Calculated properties

Q: What does r2SCAN+rVV10 give for Fm-3m CaF2 (110)/Fm-3m Ir (110) (remark: this method missed its lab check)?
A: The film's out-of-plane static permittivity is 6.93.

Q: What does r2SCAN+rVV10 give for P41212 TeO2(100) on Fm-3m Ni(100) (remark: this method missed its lab check)?
A: The film's out-of-plane static permittivity is 21.2.

Q: What does r2SCAN+rVV10 give for Fd-3m C (100)/Fm-3m Pd (100) (remark: this method missed its lab check)?
A: The film's out-of-plane static permittivity is 5.82.